Simulation summary

formula & symmetry & functional & MLIP-relaxed volume (no DFT relaxation) [Å³ per atom] & formation energy from a machine-learning potential on its own relaxed structure without DFT relaxation [eV per atom] & MLP-predicted formation energy with respect to competing phases for a structure relaxed by the MLP only, without DFT [meV atom⁻¹] \\
\hline
NaAlTiO4 & Pmmn & a learned potential, on a structure that the potential relaxed and DFT didn't & 11.46 & -3.039 & 66 \\